First-principles data

crystal & symmetry & theory & calculated onset above band gap [eV] & onset of direct absorption at 10 per μm [eV] & direct absorption at 589 nm [per μm] & efficiency of an ideal solar cell 0.5 μm thick by direct absorption [%] \\
\hline
CuRbPS4 & I4/mcm, no. 140 & r²SCAN+rVV10 shifted to the HSE06 gap & 0.05 & 1.99 & 66 & 12.7 \\
NpRbH2Br8 & P-1, no. 2 & r²SCAN+rVV10 shifted to the HSE06 gap & 0.52 & 2.49 & 0.54 & 16.1 \\